(101) L10 MnIr surface / r2SCAN / work function φ 4.90 eV